DFT results

[DFT-r2SCAN] tetragonal Ruddlesden-Popper Sr3Hf2O7: cell volume (24 atoms) = 350.3 Å³
[DFT-r2SCAN] YPd3Au4 (Immm): cell volume (Z = 2) = 278.4 Å³
[HISS] Co3Si (P63/mmc): cell volume (Z = 2) = 78.20 Å³
[DFT-r2SCAN] Pd6Cu5Ge (Cmmm): cell volume = 321.0 Å³, number of atoms in the cell = 24
[r2SCAN+rVV10] spinel MgV2O4 (Fd-3m) (remark: not the ground state): cell volume (Z = 8) = 586.7 Å³
[DFT-r2SCAN] PdSnSe (P213): cell volume (12 atoms) = 253.8 Å³, volume per atom = 21.15 Å³
[DFT-r2SCAN] Bi2MgTiO6 (P21/c): cell volume = 241.0 Å³, number of atoms in the cell = 20, volume per atom = 12.05 Å³
[DFT-r2SCAN] Fr2NaGaF6 (Fm-3m): cell volume (40 atoms) = 689.2 Å³
[PET-OMat-S (machine-learned potential)] SrCaGe (F-43m): cell volume = 414.5 Å³, number of atoms in the cell = 12, volume per atom = 34.55 Å³
[DFT-r2SCAN] YHf3N (Pm-3m): cell volume (5 atoms) = 96.75 Å³
[DFT-HSE06] Sc2Sn (I4/mmm): cell volume (6 atoms) = 139.1 Å³
[DFT-PBE] SmFe6Ge6 (Cmcm): cell volume (Z = 4) = 748.8 Å³
[HSE06+D3] Cs2O (P-3m1): cell volume (Z = 1) = 93.21 Å³
[vdW-DF-C09] KLi2AuO2 (Imm2): cell volume = 177.8 Å³, number of formula units Z = 2
[DFT-PBEsol] In2Ga6AsPSb6 (Imm2): cell volume = 898.6 Å³, number of formula units Z = 2
[MACE-MPA-0 (machine-learned potential)] Sr2PbTiO6 (P4/mmm): cell volume (Z = 1) = 140.0 Å³